DFT results

| formula | space group | case | method | remark | result |
|---|---|---|---|---|---|
| CaIrGe2 | Cmcm, no. 63 | - | r2SCAN meta-GGA | metallic, and in good metals electrons carry most of the heat | B/G 4.19; vl 4.01 km s⁻¹; transverse speed of sound 1.71 km s⁻¹; average acoustic velocity 1.93 km s⁻¹; TD 212 K; minimum lattice contribution to the thermal conductivity 0.56 W m⁻¹ K⁻¹ |
| AgCu3O2 | R-3m, no. 166 | nitrogen incorporated on the oxygen sublattice (N_{O}) | r2SCAN with HSE06 band edges | further charges may be stable | unpaired-electron count n_unp at a net charge of 0 1; unpaired-electron count n_unp at a net charge of -1 0.00 |
| wolframite-type NiMoO4 | - | (010)-oriented surface, terminated by 2 O over Ni | r2SCAN+U | - | γ_surf 0.7 J/m2 |
| Ga8TeSe7 | P1, no. 1 | phosphorus incorporated on the selenium sublattice (P_{Se}) (site 3 of 7), 1 in 14 | r2SCAN+D3(BJ) | doubtful: the moment doesn't fit the electron count, so bands are partly filled on this k-mesh | net spin magnetisation per cell 0.556 Bohr magnetons; largest on-site spin moment 0.083 Bohr magnetons |
| Nb2VAl3 | C2/m, no. 12 | - | DFT (PBEsol) | doubtful: the cell and its end members may not have kept one structure | excess enthalpy over a mechanical mixture of Cmmm VAl and Cmmm NbAl 6.565 meV atom⁻¹ |
| amorphous germanium-silicon-tellurium-sulfur (22 at.% Ge, 24 at.% Si, 6 at.% Te and 48 at.% S) | - | - | r2SCAN+rVV10 | a learned potential made the glass | density ρ 2.81 g/cm^3 |
| ZrNBr | Pmmn, no. 59 | at 600 K | r2SCAN+rVV10 | - | a-axis lattice thermal conductivity of a single 100 nm grain 4.9 W m⁻¹ K⁻¹; intragranular κ_lat along the b axis (grain size 100 nm) 4.1 W m⁻¹ K⁻¹; single-grain lattice thermal conductivity κl (c axis, 100 nm grain) 0.34 W m⁻¹ K⁻¹ |
| a-In32.9Sn4.3Al2O60.9 | - | - | r2SCAN meta-GGA | a learned potential made the glass | zero-frequency dielectric constant 15.297 |
| MgSiP2 | Pna2_1, no. 33 | (010)-oriented surface, terminated by P over MgSi, from the bulk band edges | r2SCAN meta-GGA | - | surface ionisation energy 5.6 eV |
| RhPtAs4 | P21/c | slab: large | r2SCAN meta-GGA | - | r2SCAN-calculated oxygen adsorption energy ΔE_O 1.20 eV; E_ads of OH (r2SCAN) -0.27 eV; atomic oxygen adsorption energy minus OH adsorption energy from the r²SCAN meta-GGA 1.47 eV |
| LaY4Al | P4/mmm, no. 123 | - | r2SCAN meta-GGA | - | minimum yttrium–aluminum bond distance d_min 3.15 Å; dNN(Y–Y) 3.63 Å; dNN(La–La) 3.64 Å |
| Mg14InGa | P4/mmm, no. 123 | - | r2SCAN meta-GGA | - | interband imaginary permittivity ε″ at 3 eV 3.6; interband imaginary permittivity ε″ at 5 eV 0.73 |